Q: What does r2SCAN+rVV10 give for Cs3CuS5W (P2_1/m, No. 11)?
A: The unit cell volume is 680.6 Å³ and the number of atoms in the cell is 20.

Q: What does GGA-PBEsol give for Ge5Rh10Si (Pm, No. 6)?
A: The unit cell volume is 220.0 Å³ and the number of formula units Z is 1.

Task: estimate the r²SCAN result for Co8Mn4SbSn3 (Pm-3m, No. 221).
Answer: unit cell volume 210.7 Å³ and number of atoms in the cell 16

Task: estimate the TPSS result for AgCaPdY (F-43m, No. 216).
Answer: unit cell volume 361.4 Å³ and number of formula units Z 4

Q: What does r²SCAN give for Ag2GaInZn2 (Pm, No. 6)?
A: The unit cell volume is 106.3 Å³ and the number of formula units Z is 1.

Task: estimate the r²SCAN result for CaNa3O6Tl2 (C2/m, No. 12).
Answer: unit cell volume (Z = 2) 323.3 Å³

Task: estimate the r²SCAN result for AgP2Pd5 (Immm, No. 71).
Answer: unit cell volume 250.9 Å³ and number of atoms in the cell 16

Q: What does HSE give for Ti4MoNi (P4/mmm)?
A: The unit cell volume (Z = 1) is 91.37 Å³ and the volume per atom is 15.23 Å³.

Task: estimate the PET-OMat-S (machine-learned potential) result for chalcopyrite-type CuN2P.
Answer: unit cell volume (16 atoms) 156.2 Å³

Task: estimate the r²SCAN result for Al4BaPbS8 (P422, No. 89).
Answer: unit cell volume (14 atoms) 342.6 Å³

Task: estimate the r²SCAN result for Ge2Na2Se5 (P2_1/c, No. 14).
Answer: unit cell volume (72 atoms) 2105 Å³ and volume per atom 29.24 Å³

Q: What does GGA-PBEsol give for Ir4MgSc (F-43m, No. 216)?
A: The unit cell volume is 390.4 Å³ and the number of atoms in the cell is 24.

Task: estimate the LDA result for CsS2Y (R-3m, No. 166).
Answer: unit cell volume (hexagonal axes) 324.2 Å³, number of atoms in the cell 12 and volume per atom 27.02 Å³

Task: estimate the r²SCAN result for Al2CuNi2Pt (P4mm, No. 99).
Answer: unit cell volume (6 atoms) 73.88 Å³

Task: estimate the GAM result for GaSe (Fm-3m).
Answer: unit cell volume (8 atoms) 187.8 Å³

Q: What does HSE give for AsGa3In3P3Sb2 (Cm, No. 8)?
A: The unit cell volume is 625.6 Å³ and the number of atoms in the cell is 24.